Crystal & Symmetry & Method & Result \\
\hline
Co$_4$FeMn$_3$ & Pmm2, no. 25 & PBEsol & volume of the unit cell (8 atoms) 80.38 Å³; volume per atom 10.05 Å³ \\
ZrYF$_6$ & Fm$\bar{3}$m, no. 225 & SevenNet-0 (machine-learned potential) & unit cell volume (32 atoms) 653.4 Å³ \\
Ni$_4$MgCa$_2$P$_3$ & P$\bar{4}$m2, no. 115 & r2SCAN & cell volume V 148.3 Å³; number of atoms in the cell 10 \\
CuSn3O4 & Fmm2 & rev-vdW-DF2 & unit cell volume 558.3 Å³; number of atoms in the cell 32; volume per atom 17.45 Å³ \\
MoNaCsO$_4$ & P3, no. 143 & r2SCANh & unit cell volume (Z = 2) 262.8 Å³ \\
Sn$_3$In & I$\bar{4}$2d, no. 122 & r2SCAN+rVV10 & conventional cell volume (Z = 4) 438.4 Å³; volume per atom 27.40 Å³ \\
RuSi$_2$ & Fm$\bar{3}$m, no. 225 & PET-OMat-S (machine-learned potential) & cell volume (12 atoms) 183.1 Å³; volume per atom 15.26 Å³ \\
C$_2$H$_{18}$CdN$_2$O$_{12}$S$_2$ & P$\bar{1}$, no. 2 & rVV10 & volume of the conventional unit cell (Z = 1) 335.1 Å³; volume per atom 9.058 Å³ \\